Computed values

According to r2SCAN, BeKN (space group Cmce) has a volume of the conventional unit cell (24 atoms) of 325.0 Å³.